Calculated properties

r²SCAN predicts that Ca2NiIr4P3 (P-4m2) has an energy of formation of -0.82 eV per atom. r²SCAN gives trigonal BiPdSbO6 (No. 149) a rms displacement at 298 K (Bi, c) of 0.075 Å, a rms displacement at 298 K (Bi, perpendicular to c) of 0.078 Å, a rms displacement at 298 K (Pd, c) of 0.068 Å, a rms displacement at 298 K (Pd, perpendicular to c) of 0.056 Å, a rms displacement at 298 K (Sb, c) of 0.071 Å and a rms displacement at 298 K (Sb, perpendicular to c) of 0.058 Å. r2SCAN with spin–orbit coupling predicts that p-type transport in triclinic C7H5NO5Sr (No. 2) (remark: The holes are so heavy that they may hop rather than move in bands, which the calculation assumes) has a Seebeck coefficient at 300 K (doping 1e+18 per cm³) of 722 μV/K, a Seebeck coefficient at 300 K (doping 1e+19 per cm³) of 524 μV/K, a Seebeck coefficient at 300 K (doping 1e+20 per cm³) of 325 μV/K and a Seebeck coefficient at 300 K (doping 1e+21 per cm³) of 128 μV/K. r²SCAN gives cubic Sc2PdAu (No. 225) a nearest neighbours (Sc–Au) of 2.89 Å and a nearest neighbours (Sc–Pd) of 2.89 Å.